formula; symmetry; case; lab value; functional; remark; result
titanium niobium germanide (TiNb4Ge3); No. 140; (101) facet, 4.5 Å thick film; -; HSE06; doubtful: it includes the strain energy of another functional's geometry; surface energy 1.97 J/m²
titanium monoxide; No. 189; -0.8% isotropic strain within the (10-10) plane; -; rSCAN; -; density of states within about 0.2 eV of the Fermi level 0.113 states/eV per atom
a-Si21Sr15.6Al2.3O61.1; -; -; -; r²SCAN with HSE06's shift; a learned potential made the glass; "calculated Tauc gap 6.170 eV; refractive index at 633 nm 1.627"
calcium platinum silicide (CaPtSi); No. 129; -; -; LAK; -; density of states within about 0.4 eV of the Fermi level 0.528 states/eV per atom
magnesium tantalate; No. 60; tantalum on the magnesium site (Ta_Mg), optimal growth conditions for forming the defect; -; r²SCAN with HSE06 band edges; further charges may be stable; "formation energy with Fermi level at valence band top (charge +3) -11.92 eV; formation energy with Fermi level at valence band top (charge +2) -7.69 eV; formation energy with Fermi level at valence band top (charge +1) -2.93 eV; formation energy with Fermi level at valence band top (charge 0) 2.15 eV; formation energy with Fermi level at valence band top (charge -1) 7.31 eV; formation energy with Fermi level at valence band top (charge -2) 12.35 eV"
Ba2B10O17; P-1; -; -; r²SCANh; -; "lattice constant a 6.719 Å; lattice constant b 9.908 Å; lattice constant c 10.092 Å; cell angle α 76.12 degrees; cell angle β 82.75 degrees; cell angle γ 72.89 degrees"
V3Rh3Pt2; Immm; -; -; r²SCAN; -; "states at the Fermi level per eV per atom of its element (V 3d) 0.98; states at the Fermi level per eV per atom of its element (Rh 4d) 0.39; states at the Fermi level per eV per atom of its element (Pt 5d) 0.27"
silver nickel vanadium sulfide (AgNi2VS4); No. 111; 600 K; -; r²SCAN; -; "lattice thermal conductivity (a) 0.91 W/(m K); lattice thermal conductivity (b) 0.91 W/(m K); lattice thermal conductivity (c) 0.66 W/(m K)"
Ga2SbN2As; No. 156; -; -; PBEsol; -; lowest optical phonon at the zone centre (negative if imaginary) 70.62 cm⁻¹
Cs2ScI5; P4/mmm; +1.5% uniaxial strain along [001], other dimensions held; -; MS-PBEl; -; "energy relative to the unstrained cell 0.885 meV/atom; uniaxial stress, positive in tension 0.350 GPa"
PdCu4; Immm; -; -; HSE06; -; calculated band gap 0.00 eV
Gd2ReB6; Pbam; -; -; r²SCAN; -; "electrons per atom (filled shells, Gd 5d) 2.1; band centre from the Fermi level (filled shells, Gd 5d) -3.42 eV; electrons per atom (filled shells, Gd 4f) 7.0; band centre from the Fermi level (filled shells, Gd 4f) -3.91 eV; electrons per atom (filled shells, Re 5d) 5.7; band centre from the Fermi level (filled shells, Re 5d) -2.45 eV"
CaAu4Ge; Pmma; -; -; r²SCAN; -; "electrons per atom (filled shells, Au 5d) 9.7; band centre from the Fermi level (filled shells, Au 5d) -4.44 eV; electrons per atom (filled shells, Ge 4s) 1.7; band centre from the Fermi level (filled shells, Ge 4s) -8.68 eV; electrons per atom (filled shells, Ge 4p) 3.2; band centre from the Fermi level (filled shells, Ge 4p) -3.74 eV"
BaSr2CaSb2O; No. 107; n-type conduction; -; r²SCAN with spin–orbit coupling; -; "highest power factor over relaxation time (300 K) 2.7 ×10¹⁰ W/(m K² s); highest power factor over relaxation time (600 K) 7.2 ×10¹⁰ W/(m K² s); highest power factor over relaxation time (900 K) 12 ×10¹⁰ W/(m K² s)"
In2AlAs2Bi; No. 44; -; -; r²SCAN; "metallic, and in good metals electrons carry most of the heat; the lattice part leaves out scattering by electrons, so may be too high"; "lowest optical phonon at the zone centre (negative if imaginary) 36.35 cm⁻¹; mean lattice thermal conductivity at 300 K 9.759 W/(m K); mean lattice thermal conductivity at 300 K with a single isotope of each element 9.767 W/(m K)"
Sr2Cu2ZnO2Se2; No. 139; -; -; HSE06; -; "electronic permittivity 5.93; refractive index 2.44; birefringence 0.046; reflectance below the gap 0.175; electronic polarisability 22.5 Å³ per formula unit"
Al6AsSb5; No. 25; -; -; M08-SO; -; calculated smallest direct gap 3.236 eV
yttrium scandate; No. 161; -; YScO3 (perovskite, Pnma): density 4.931 g/cm³ (from unit-cell volume); r²SCAN; -; "density 4.71 g/cm³; energy above competing phases 36 meV/atom; cohesive energy 7.17 eV/atom"
GaAlSeS; No. 156; -; -; r²SCAN; signs depend on the cell's orientation; "second-harmonic coefficient (d22) 10.0 pm/V; second-harmonic coefficient (d33) 8.16 pm/V; second-harmonic coefficient (d31) -5.10 pm/V"
Au2ZrOSe4; No. 1; -; -; r²SCAN+rVV10; -; "density 7.38 g/cm³; energy above competing phases 60 meV/atom; cohesive energy 4.42 eV/atom"
MgPtGa; I4mm; -; -; PBEsol; -; volume 15.6 Å³ per atom
K2Ba3Cu2Sb2S10; No. 12; -; -; r²SCAN+rVV10; without LO-TO splitting; highest zone-center phonon frequency 414 cm⁻¹
thallium bismuth telluride; No. 227; -; -; r²SCAN, of the electrons alone, at long wavelengths; -; "birefringence 0.000; refractive index 5.027"
intermetallic Li2AgSn; No. 225; constrained to the Rh2AgSn lattice; -; r²SCAN; -; electrons' mean free path at 300 K 7.581 nm